Cs2Cu3HgF12 (C2/m); r2SCAN meta-GGA; energy above the convex hull: 0.0 meV atom⁻¹; E_coh per atom: 3.42 eV/atom; total DOS at the Fermi energy: 0.22 per eV per atom; bare electronic specific heat coefficient γ: 9.4 mJ/(mol K²); crystallographic density Dx: 5.23 g/cm^3; formation energy E_f calculated with spin–orbit coupling (SOC): -2.083 eV/atom
Ba4Sr3Ca (C2/m, No. 12); r2SCAN meta-GGA; energy above the convex hull: 6 meV atom⁻¹; E_coh per atom: 1.96 eV/atom; total DOS at the Fermi energy: 0.47 per eV per atom; bare electronic specific heat coefficient γ: 8.96 mJ/(mol K²); crystallographic density Dx: 2.93 g/cm^3
IrP4 (P21/c, No. 14); r2SCAN meta-GGA; energy above the convex hull: 103 meV atom⁻¹; E_coh per atom: 4.63 eV/atom; total DOS at the Fermi energy: 0.14 per eV per atom; bare electronic specific heat coefficient γ: 1.65 mJ/(mol K²); crystallographic density Dx: 6.72 g/cm^3; formation energy E_f calculated with spin–orbit coupling (SOC): -0.488 eV/atom
Nb12Sn3Ge (Pmmm, No. 47); r2SCAN meta-GGA; energy above the convex hull: 18 meV atom⁻¹; E_coh per atom: 5.93 eV/atom; total DOS at the Fermi energy: 1.37 per eV per atom; bare electronic specific heat coefficient γ: 51.5 mJ/(mol K²); crystallographic density Dx: 8.78 g/cm^3; formation energy E_f calculated with spin–orbit coupling (SOC): -0.249 eV/atom
Hf3ZrPt2 (P4mm, No. 99); r2SCAN meta-GGA; energy above the convex hull: 47 meV atom⁻¹; E_coh per atom: 6.82 eV/atom; total DOS at the Fermi energy: 0.46 per eV per atom; bare electronic specific heat coefficient γ: 6.54 mJ/(mol K²); crystallographic density Dx: 14.49 g/cm^3; formation energy E_f calculated with spin–orbit coupling (SOC): -0.787 eV/atom
TiNb14Ir (Cmmm); r2SCAN meta-GGA; energy above the convex hull: 30 meV atom⁻¹; E_coh per atom: 6.48 eV/atom; total DOS at the Fermi energy: 1.16 per eV per atom; bare electronic specific heat coefficient γ: 43.8 mJ/(mol K²); crystallographic density Dx: 9.07 g/cm^3; formation energy E_f calculated with spin–orbit coupling (SOC): -0.111 eV/atom
MgTiZn3 (P-1, No. 2); r2SCAN meta-GGA; energy above the convex hull: 139 meV atom⁻¹; E_coh per atom: 2.25 eV/atom; total DOS at the Fermi energy: 0.44 per eV per atom; bare electronic specific heat coefficient γ: 5.20 mJ/(mol K²); crystallographic density Dx: 5.64 g/cm^3
silver gallium selenide (AgGaSe2) (Pmn21, No. 31); r2SCAN+rVV10; energy above the convex hull: 90 meV atom⁻¹; E_coh per atom: 3.33 eV/atom; total DOS at the Fermi energy: 0.02 per eV per atom; bare electronic specific heat coefficient γ: 0.24 mJ/(mol K²); crystallographic density Dx: 5.62 g/cm^3 [experiment: AgGaSe2 (I-42d): cohesive energy = 3.651 eV per atom (mass spectrometry); AgGaSe2 (chalcopyrite, I-42d): density = 5.84 g/cm³ (X-ray)]
LaNi5In7 (Imm2, No. 44); r2SCAN meta-GGA; energy above the convex hull: 109 meV atom⁻¹; E_coh per atom: 3.61 eV/atom; total DOS at the Fermi energy: 0.53 per eV per atom; bare electronic specific heat coefficient γ: 16.1 mJ/(mol K²); crystallographic density Dx: 8.78 g/cm^3
La8P3NSe4 (R-3m, No. 166); r2SCAN+rVV10; energy above the convex hull: 45 meV atom⁻¹; E_coh per atom: 5.79 eV/atom; total DOS at the Fermi energy: 0.36 per eV per atom; bare electronic specific heat coefficient γ: 13.4 mJ/(mol K²); crystallographic density Dx: 5.97 g/cm^3
Ca2Cu2Ga3 (C2/m, No. 12); r2SCAN meta-GGA; energy above the convex hull: 61 meV atom⁻¹; E_coh per atom: 3.30 eV/atom; total DOS at the Fermi energy: 0.36 per eV per atom; bare electronic specific heat coefficient γ: 5.88 mJ/(mol K²); crystallographic density Dx: 5.19 g/cm^3
Ti2Ta4V (P-1); r2SCAN meta-GGA; energy above the convex hull: 81 meV atom⁻¹; E_coh per atom: 6.50 eV/atom; total DOS at the Fermi energy: 1.15 per eV per atom; bare electronic specific heat coefficient γ: 18.90 mJ/(mol K²); crystallographic density Dx: 11.94 g/cm^3; formation energy E_f calculated with spin–orbit coupling (SOC): 0.042 eV/atom